First-principles data

## YMgZn₁₀ (Pmmm, orthorhombic)
DFT (r2SCAN) results
energy above hull: 56 meV/atom
cohesive energy: 1.91 eV/atom
states at Fermi level: 0.25 per eV per atom
unenhanced Sommerfeld coefficient: 7.2 mJ/(mol K²)
density: 6.54 g/cm³

## TiV2Mo3B4 (Amm2)
DFT (r2SCAN) results
energy above hull: 2 meV/atom
cohesive energy: 6.28 eV/atom
states at Fermi level: 0.29 per eV per atom
unenhanced Sommerfeld coefficient: 6.8 mJ/(mol K²)
density: 7.41 g/cm³